Computed values

We ran r2SCAN with hybrid band edges on the Nb0.8Ga0.2O2.3–Si interface (remark: a learned potential made the glass; this method failed its lab check) and found that its electron barrier is 0.41 eV and its hole barrier is 4.07 eV.
When Hf-ended SrHfO3(010) covered by Pt3Sn(111) is calculated with r2SCAN+rVV10 with HSE06 band edges, the electron barrier is 3.32 eV.
We ran r2SCAN+rVV10 with HSE06 band edges on Li2CO3(001) covered by Pt(111) and found that its electron barrier is 4.98 eV.
When BaO-ended BaTiO3(001) covered by NiAl(110) is calculated with r2SCAN+rVV10 with HSE06 band edges (remark: the interface didn't stay intact), the electron barrier is 0.58 eV.
When Sb2Te3 monolayer in contact with RhTe2 is calculated with r2SCAN+rVV10 with HSE06 band edges (remark: this method failed a lab check: a barrier's change between two contacts, against spectra), the electron barrier is 0.255 eV and the hole barrier is 0.479 eV.
When the Al/GaP(001) interface is calculated with r2SCAN with HSE06 band edges (remark: this method failed a lab check: a barrier's change between two contacts on one III–V crystal; this method failed a lab check: a barrier's change between two nitrides or other such compounds on Si or Ge), the electron barrier is 1.29 eV and the hole barrier is 0.94 eV. As measured, Al on GaP has a Schottky barrier for electrons of 1.05 eV (300 K, n-type) and a Schottky barrier for holes of 1.15 eV ((-1-1-1) face, 300 K, p-type, chemically etched surface).
When hexagonal WC(11-20) on top of cubic CaF2(111) is calculated with r2SCAN+rVV10 with HSE06 band edges (remark: this method failed a lab check: a barrier's change between two metals on one substrate), the electron barrier is 2.84 eV and the hole barrier is 6.65 eV.
We ran r2SCAN+rVV10 with HSE06 band edges on L12 NbIr3(110) on top of α-GaGeTe(0001) (remark: this method failed a lab check: a barrier's change between two metals on one substrate) and found that its electron barrier is 0.501 eV and its hole barrier is 0.303 eV.
We ran r2SCAN with HSE06 band edges on the FeSn/ZnSe(001) interface (remark: this method failed its lab check) and found that its electron barrier is 1.05 eV and its hole barrier is 1.24 eV.
We ran r2SCAN+rVV10 with HSE06 band edges on PbWO4(001) covered by Ni(001) and found that its electron barrier is 1.52 eV.
We ran r2SCAN+rVV10 with HSE06 band edges on α-Al(100) on top of cubic MgSe(100) (remark: this method failed a lab check: a barrier's change between two metals on one substrate) and found that its electron barrier is 0.924 eV and its hole barrier is 1.61 eV.
When the Zr2Ni/6H-SiC(000-1) interface is calculated with r2SCAN with HSE06 band edges (remark: this method failed its lab check), the electron barrier is 1.87 eV and the hole barrier is 1.04 eV.